trigonal Al2GaN3 (P-3m1, #164) | PET-OMAD-S (machine-learned potential) | G_VRH 177.5 GPa | isotropic Young's modulus in the Voigt–Reuss–Hill (VRH) scheme 435.5 GPa | elastic tensor component C11 554.3 GPa | elastic tensor component C12 139.7 GPa | elastic tensor component C13 96.00 GPa | elastic tensor component C33 617.5 GPa
rhombohedral CaHfO3 (R-3, #148) | MACE-MPA-0 (machine-learned potential) | G_VRH 56.84 GPa | isotropic Young's modulus in the Voigt–Reuss–Hill (VRH) scheme 148.1 GPa | elastic tensor component C11 238.1 GPa | elastic tensor component C12 114.5 GPa | elastic tensor component C13 70.43 GPa | elastic tensor component C33 169.1 GPa
CaRh3SiGe (P-6m2) | PBEsol | G_VRH 85.36 GPa | isotropic Young's modulus in the Voigt–Reuss–Hill (VRH) scheme 217.7 GPa | elastic tensor component C11 249.4 GPa | elastic tensor component C12 76.22 GPa | elastic tensor component C13 128.8 GPa | elastic tensor component C33 318.3 GPa
hexagonal Nb4AuGaC2 (P-6m2, #187) | PET-MAD-S 1.6 (machine-learned potential) | G_VRH 76.33 GPa | isotropic Young's modulus in the Voigt–Reuss–Hill (VRH) scheme 200.5 GPa | elastic tensor component C11 263.2 GPa | elastic tensor component C12 104.5 GPa | elastic tensor component C13 150.4 GPa | elastic tensor component C33 291.1 GPa
tetragonal Sc2PtCu2 (I4/mmm, #139) | MACE-MPA-0 (machine-learned potential) | G_VRH 40.03 GPa | isotropic Young's modulus in the Voigt–Reuss–Hill (VRH) scheme 107.4 GPa | elastic tensor component C11 149.6 GPa | elastic tensor component C12 99.75 GPa | elastic tensor component C13 93.66 GPa | elastic tensor component C33 141.7 GPa
tetragonal LaIr2Al2 (I4/mmm, #139) | SevenNet-l3i5 (machine-learned potential) | G_VRH 35.66 GPa | isotropic Young's modulus in the Voigt–Reuss–Hill (VRH) scheme 97.14 GPa | elastic tensor component C11 173.6 GPa | elastic tensor component C12 73.98 GPa | elastic tensor component C13 94.70 GPa | elastic tensor component C33 186.0 GPa
Zn4Pd6SnPb (C2/m) | PET-OMat-S (machine-learned potential) | G_VRH 19.80 GPa | isotropic Young's modulus in the Voigt–Reuss–Hill (VRH) scheme 56.05 GPa | ν (Hill average) 0.415 | vL (polycrystal) 3.626 km/s | S-wave velocity of the polycrystalline material 1.380 km/s | Debye temperature (elastic) 183.8 K
cubic HfRuIrAl (F-43m, #216) | vdW-DF2 | G_VRH 94.01 GPa | isotropic Young's modulus in the Voigt–Reuss–Hill (VRH) scheme 241.1 GPa | elastic tensor component C11 319.3 GPa | elastic tensor component C12 117.2 GPa | elastic tensor component C44 89.59 GPa | ν (Hill average) 0.282
tetragonal Cd2ZnSeTe2 (I-4m2, #119) | PET-MAD-S 1.6 (machine-learned potential) | G_VRH 18.43 GPa | isotropic Young's modulus in the Voigt–Reuss–Hill (VRH) scheme 48.48 GPa | elastic tensor component C11 71.49 GPa | elastic tensor component C12 21.93 GPa | elastic tensor component C13 36.42 GPa | elastic tensor component C33 60.86 GPa
monoclinic CuAu3Ag8 (C2/m, #12) | MACE-MPA-0 (machine-learned potential) | G_VRH 26.04 GPa | isotropic Young's modulus in the Voigt–Reuss–Hill (VRH) scheme 71.56 GPa | Γ-point frequency of the computational cell's topmost phonon branch 155.5 cm-1 | ν (Hill average) 0.374 | vL (polycrystal) 3.287 km/s | S-wave velocity of the polycrystalline material 1.475 km/s
monoclinic Ag8Cu (C2/m, #12) | EAM (force field) | G_VRH 30.41 GPa | isotropic Young's modulus in the Voigt–Reuss–Hill (VRH) scheme 83.46 GPa | ν (Hill average) 0.372 | vL (polycrystal) 3.803 km/s | S-wave velocity of the polycrystalline material 1.715 km/s | Debye temperature (elastic) 226.0 K
Mg2GeO4 (P-3m1) | HSE06 | G_VRH 65.25 GPa | isotropic Young's modulus in the Voigt–Reuss–Hill (VRH) scheme 165.2 GPa | elastic tensor component C11 176.0 GPa | elastic tensor component C12 77.06 GPa | elastic tensor component C13 61.00 GPa | elastic tensor component C33 341.7 GPa [observed: Mg2GeO4 (spinel, Fd-3m): shear modulus = 110 GPa (single crystal, 298 K)]
SbAsTe3 (Cm) | rVV10 | G_VRH 16.67 GPa | isotropic Young's modulus in the Voigt–Reuss–Hill (VRH) scheme 41.66 GPa | ν (Hill average) 0.250
Sc2FeCuCo4C2 (I4/mmm) | r²SCAN | G_VRH 96.58 GPa | isotropic Young's modulus in the Voigt–Reuss–Hill (VRH) scheme 252.2 GPa | ν (Hill average) 0.305 | vL (polycrystal) 6.989 km/s | S-wave velocity of the polycrystalline material 3.699 km/s | Debye temperature (elastic) 552.9 K
Al5GaPBi2Sb3 (Cm) | SevenNet-0 (machine-learned potential) | G_VRH 16.44 GPa | isotropic Young's modulus in the Voigt–Reuss–Hill (VRH) scheme 44.10 GPa | ν (Hill average) 0.341 | vL (polycrystal) 3.771 km/s | S-wave velocity of the polycrystalline material 1.851 km/s | Debye temperature (elastic) 200.6 K
tetragonal Ba2Sr2SiGe (P-4m2, #115) | PET-MAD-S 1.6 (machine-learned potential) | G_VRH 14.67 GPa | isotropic Young's modulus in the Voigt–Reuss–Hill (VRH) scheme 37.42 GPa | elastic tensor component C11 46.24 GPa | elastic tensor component C12 26.00 GPa | elastic tensor component C13 11.01 GPa | elastic tensor component C33 61.27 GPa
monoclinic Pd3Au2Ga2 (C2/m, #12) | PET-OMAD-S (machine-learned potential) | G_VRH 24.67 GPa | isotropic Young's modulus in the Voigt–Reuss–Hill (VRH) scheme 69.95 GPa | ν (Hill average) 0.418 | vL (polycrystal) 3.668 km/s | S-wave velocity of the polycrystalline material 1.377 km/s | Debye temperature (elastic) 186.4 K
monoclinic CsVS2 (C2/c, #15) | PET-OMat-S (machine-learned potential) | G_VRH 6.07 GPa | isotropic Young's modulus in the Voigt–Reuss–Hill (VRH) scheme 16.10 GPa | ν (Hill average) 0.327 | vL (polycrystal) 2.694 km/s | S-wave velocity of the polycrystalline material 1.367 km/s | Debye temperature (elastic) 144.1 K
orthorhombic La3Mg5ScGa6 (F222, #22) | MACE-MPA-0 (machine-learned potential) | G_VRH 32.24 GPa | isotropic Young's modulus in the Voigt–Reuss–Hill (VRH) scheme 81.34 GPa | ν (Hill average) 0.262 | vL (polycrystal) 4.604 km/s | S-wave velocity of the polycrystalline material 2.616 km/s | Debye temperature (elastic) 302.1 K
BaSrRhNiO6 (F-43m) | r²SCAN | G_VRH 73.62 GPa | isotropic Young's modulus in the Voigt–Reuss–Hill (VRH) scheme 189.8 GPa | elastic tensor component C11 225.7 GPa | elastic tensor component C12 111.9 GPa | elastic tensor component C44 87.49 GPa | largest single-site spin moment (m_max) 1.760 μB
trigonal Hg2Mg2SSe3 (P3m1, #156) | PET-OMAD-S (machine-learned potential) | G_VRH 12.75 GPa | isotropic Young's modulus in the Voigt–Reuss–Hill (VRH) scheme 35.23 GPa | elastic tensor component C11 69.16 GPa | elastic tensor component C12 45.74 GPa | elastic tensor component C13 34.82 GPa | elastic tensor component C33 76.00 GPa
hexagonal Pd2CuZn6 (P-62m, #189) | MACE-MPA-0 (machine-learned potential) | G_VRH 25.96 GPa | isotropic Young's modulus in the Voigt–Reuss–Hill (VRH) scheme 71.55 GPa | elastic tensor component C11 157.0 GPa | elastic tensor component C12 97.27 GPa | elastic tensor component C13 61.47 GPa | elastic tensor component C33 137.6 GPa
PbCd2ZnSe4 (Pm) | SevenNet-0 (machine-learned potential) | G_VRH 8.83 GPa | isotropic Young's modulus in the Voigt–Reuss–Hill (VRH) scheme 24.70 GPa | ν (Hill average) 0.399 | vL (polycrystal) 3.064 km/s | S-wave velocity of the polycrystalline material 1.258 km/s | Debye temperature (elastic) 136.0 K
Cs3RbK2P2 (P3m1) | PET-MAD-S 1.6 (machine-learned potential) | G_VRH 6.69 GPa | isotropic Young's modulus in the Voigt–Reuss–Hill (VRH) scheme 17.29 GPa | elastic tensor component C11 24.42 GPa | elastic tensor component C12 12.21 GPa | elastic tensor component C13 7.78 GPa | elastic tensor component C33 21.92 GPa